Simulation summary

r2SCAN+rVV10 gives CrZr₃Te₈ (R3̄m) an energy above the hull (EAH) of 43 meV atom⁻¹, an atomization energy per atom of 4.33 eV/atom, a density of states at the Fermi level of 0.26 per eV per atom, a bare Sommerfeld coefficient of 7.2 mJ/(mol K²), a D_calc of 6.06 g/cm³ and a SOC-corrected formation energy of -0.852 eV/atom.